Within r²SCAN, Sn-119 Moessbauer spectrometry of Ca3Rh2Sn7 (Cmmm, orthorhombic) is found to have a ⟨δ⟩ relative to CaSnO3 or SnO2 of 2.12 mm/s.

The 119Sn Mössbauer spectrum of Sn4PTe2Se (P2/m) was studied in r2SCAN+rVV10, where its ⟨δ⟩ relative to CaSnO3 or SnO2 equals 3.23 mm/s.

The 119Sn Mössbauer spectrum of Ca2Sc3Sn4 (P21/c) was studied in r²SCAN, where its ⟨δ⟩ relative to CaSnO3 or SnO2 equals 1.86 mm/s.

Sn-119 Moessbauer spectrometry of Fe4Sn6Sr (Fmm2, orthorhombic) was studied in r²SCAN, where its ⟨δ⟩ relative to CaSnO3 or SnO2 equals 2.20 mm/s.

Within r2SCAN+rVV10, Sn-119 Moessbauer spectrometry of InSn5Te6 (C2/m, monoclinic) is found to have a ⟨δ⟩ relative to CaSnO3 or SnO2 of 3.41 mm/s.

Within r²SCAN, Sn-119 Moessbauer spectrometry of GaLa2Ni3Sn4 (P-4m2, tetragonal) is found to have a ⟨δ⟩ relative to CaSnO3 or SnO2 of 1.73 mm/s.

Sn-119 Moessbauer spectrometry of Ir2PdSn4 (R-3m, rhombohedral) was studied in r²SCAN, where its ⟨δ⟩ relative to CaSnO3 or SnO2 equals 1.75 mm/s.

Within r2SCAN+rVV10, Sn-119 Moessbauer spectrometry of SSe2Sn6Te3 (C2/m, monoclinic) is found to have a ⟨δ⟩ relative to CaSnO3 or SnO2 of 3.60 mm/s.

Within r²SCAN, Sn-119 Moessbauer spectrometry of O11P4Sn (P-1, triclinic) is found to have a ⟨δ⟩ relative to CaSnO3 or SnO2 of 3.91 mm/s.

Sn-119 Moessbauer spectrometry of Cu6Sn5Yb3 (Immm, orthorhombic) was studied in r²SCAN, where its ⟨δ⟩ relative to CaSnO3 or SnO2 equals 1.79 mm/s.

Sn-119 Moessbauer spectrometry of GaMg2Sn3 (P4/mmm, tetragonal) was studied in r²SCAN, where its ⟨δ⟩ relative to CaSnO3 or SnO2 equals 2.59 mm/s.

The 119Sn Mössbauer spectrum of ZrCo6Sn6 (P6/mmm) was studied in r²SCAN, where its ⟨δ⟩ relative to CaSnO3 or SnO2 equals 1.65 mm/s.

Within r²SCAN, Sn-119 Moessbauer spectrometry of AuBa3Sn3 (C2/m, monoclinic) is found to have a ⟨δ⟩ relative to CaSnO3 or SnO2 of 2.03 mm/s.

Within r²SCAN, Sn-119 Moessbauer spectrometry of AcNiSn2 (Cmcm, orthorhombic) is found to have a ⟨δ⟩ relative to CaSnO3 or SnO2 of 1.86 mm/s.

Sn-119 Moessbauer spectrometry of Au4Ca11Sn9 (Cmmm, orthorhombic) was studied in r²SCAN, where its ⟨δ⟩ relative to CaSnO3 or SnO2 equals 2.13 mm/s.

Within r²SCAN, Sn-119 Moessbauer spectrometry of SnSr6Zn2 (Immm, orthorhombic) is found to have a ⟨δ⟩ relative to CaSnO3 or SnO2 of 1.96 mm/s.